Calculated properties

r2SCAN gives Ba₂H₃At [P3̄m1] a mean Bader effective charge Q_B of Ba of 1.44 e, a mean Bader effective charge Q_B of H of -0.71 e and a mean Bader effective charge Q_B of At of -0.74 e.
r2SCAN predicts that Mn3Pt [P-4m2] has a mean Bader effective charge Q_B of Mn of 0.54 e and a mean Bader effective charge Q_B of Pt of -1.61 e.